C40 TaSi2 (space group P6222) by r2SCAN meta-GGA → conventional cell volume (Z = 3) 129.7 Å³, volume per atom 14.41 Å³
In5Se (space group C2/m, monoclinic) by r2SCAN meta-GGA → conventional cell volume 331.7 Å³, number of formula units Z 2
CoGaO4V (space group Imma, orthorhombic) by r2SCAN+U → conventional cell volume (28 atoms) 296.5 Å³, volume per atom 10.59 Å³
BaLa2SnTe2 (space group C2/c) by r2SCAN meta-GGA → conventional cell volume 919.2 Å³, number of formula units Z 4